Simulation summary

Task: estimate the DFT (r2SCAN) result for IrNi3La2Si4 (P-4m2).
Answer: magnetic moment 0.0 μB/atom

Task: estimate the DFT (r2SCAN) result for Nb3LiO8 (Cmcm).
Answer: field gradient Vzz (Li) 0.36 ×10²¹ V/m², field gradient's asymmetry (Li) 0.09, quadrupole coupling size (Li) 0.345 MHz and highest NQR line (Li) 0.173 MHz

Task: estimate the MVS result for the (001) surface of ZrTa8Nb2 (C2/m) (7.1 Å film).
Answer: work function 3.8 eV

Task: estimate the DFT (r2SCAN) result for GaGe3N5 (Pm) (no spin).
Answer: density 5.45 g/cm³, cohesive energy 4.49 eV/atom and states at Fermi level 0.01 per eV per atom